PtPdTa in Ama2, no. 40
functional: r²SCAN
elastic stiffness constant C44: 91.1 GPa
elastic stiffness constant C55: 91.9 GPa
elastic stiffness constant C66: 22.0 GPa

Zr5CuS10 in P1, no. 1
functional: r²SCAN
elastic stiffness constant C24: 8.2 GPa
elastic stiffness constant C25: -2.3 GPa
elastic stiffness constant C26: -3.0 GPa
elastic stiffness constant C34: 31.9 GPa
elastic stiffness constant C35: 5.2 GPa
elastic stiffness constant C36: -0.7 GPa

Ti3O5F in P-1, no. 2
functional: r2SCAN+U
elastic stiffness constant C24: -45.7 GPa
elastic stiffness constant C25: -24.8 GPa
elastic stiffness constant C26: -58.6 GPa
elastic stiffness constant C34: -22.7 GPa
elastic stiffness constant C35: -29.8 GPa
elastic stiffness constant C36: 14.1 GPa

MgFeP in P4/nmm
functional: r²SCAN
elastic stiffness constant C11: 179 GPa
elastic stiffness constant C12: 68.2 GPa
elastic stiffness constant C13: 61.6 GPa
elastic stiffness constant C33: 208 GPa
elastic stiffness constant C44: 70.1 GPa
elastic stiffness constant C66: 74.2 GPa

GaSO4F in P-1, no. 2
functional: r²SCAN
elastic stiffness constant C24: -3.0 GPa
elastic stiffness constant C25: -9.1 GPa
elastic stiffness constant C26: 2.1 GPa
elastic stiffness constant C34: -15.0 GPa
elastic stiffness constant C35: 1.3 GPa
elastic stiffness constant C36: -10.6 GPa

Al9Co2 in P2_1/c, no. 14
functional: r²SCAN
elastic stiffness constant C44: 93.7 GPa
elastic stiffness constant C55: 72.2 GPa
elastic stiffness constant C66: 77.8 GPa
elastic stiffness constant C15: -17.5 GPa
elastic stiffness constant C25: 3.2 GPa
elastic stiffness constant C35: -11.3 GPa

PtPdS4 in C2/m, no. 12
functional: r2SCAN+rVV10
elastic stiffness constant C11: 35.7 GPa
elastic stiffness constant C12: 17.0 GPa
elastic stiffness constant C13: 21.1 GPa
elastic stiffness constant C22: 161 GPa
elastic stiffness constant C23: 52.1 GPa
elastic stiffness constant C33: 149 GPa

Rh4TbB4 in P4_2/nmc, no. 137
functional: r²SCAN
elastic stiffness constant C11: 441 GPa
elastic stiffness constant C12: 143 GPa
elastic stiffness constant C13: 152 GPa
elastic stiffness constant C33: 422 GPa
elastic stiffness constant C44: 75.3 GPa
elastic stiffness constant C66: 100 GPa

C11H10Cl2N4OZn in Fdd2
functional: r2SCAN+rVV10 and r2SCAN
elastic stiffness constant C11: 24.3 GPa
elastic stiffness constant C12: 7.3 GPa
elastic stiffness constant C13: 14.7 GPa
elastic stiffness constant C22: 20.4 GPa
elastic stiffness constant C23: 13.2 GPa
elastic stiffness constant C33: 36.1 GPa

Ca7Ge2NbN9 in P2_1/m, no. 11
functional: r²SCAN
elastic stiffness constant C46: 11.3 GPa

GaBa3As3 in Pnma, no. 62
functional: r2SCAN+rVV10
elastic stiffness constant C11: 83.6 GPa
elastic stiffness constant C12: 17.7 GPa
elastic stiffness constant C13: 24.4 GPa
elastic stiffness constant C22: 78.4 GPa
elastic stiffness constant C23: 24.3 GPa
elastic stiffness constant C33: 76.7 GPa

RbGeI3 in P2_12_12_1, no. 19
functional: r2SCAN+rVV10
elastic stiffness constant C44: 9.6 GPa
elastic stiffness constant C55: 11.5 GPa
elastic stiffness constant C66: 14.8 GPa